Within rVV10, HfSn3SSe7 in P3m1 is found to have a unit-cell volume of 316.2 Å³, a number of formula units Z of 1 and a volume per atom of 26.35 Å³.
LiTiRhSn in F-43m was studied in DFT-LDA, where its unit-cell volume equals 234.8 Å³ and its number of formula units Z equals 4.
AlB$_{5}$N$_{3}$As$_{3}$ in Cm, #8 was studied in PET-OMAD-S (machine-learned potential), where its unit-cell volume equals 249.6 Å³ and its number of formula units Z equals 2.
zinc-blende boron monophosphide was studied in GGA-PBEsol, where its unit-cell volume (8 atoms) equals 92.50 Å³.
Al$_{2}$Cu$_{3}$AgIr$_{2}$ in R3m, #160 was studied in GGA-PBEsol, where its unit-cell volume (hexagonal axes, 24 atoms) equals 318.3 Å³.
Within EAM (force field), Pt$_{2}$FeMo in P4/mmm, #123 is found to have a unit-cell volume (Z = 1) of 57.10 Å³.
Al$_{2}$NP in R3m, #160 was studied in GGA-PBEsol, where its unit-cell volume (hexagonal axes, Z = 3) equals 179.5 Å³.
CuGeO2 in Cmc21 was studied in rev-vdW-DF2, where its unit-cell volume (16 atoms) equals 187.1 Å³ and its volume per atom equals 11.70 Å³.